Calculated properties

r2SCAN+rVV10 gives LiCSO3F3 in P21/c an energy above hull (E_hull) of 135 meV atom⁻¹, a cohesive energy Ec of 4.40 eV per atom and a density ρ of 2.24 g/cm³. DFT-r2SCAN gives GaRh6V5 in Immm, No. 71 a shear modulus μ of 110 GPa, a tensile modulus of 284 GPa, a Poisson's ratio of 0.29, a density ρ of 9.62 g/cm³, an inverse volume compressibility of 227 GPa and a universal anisotropy of 0.51.